First-principles data

## HfTiS4 in Pmn21, no. 31
PBEsol results
cell volume: 253.1 Å³
number of formula units Z: 2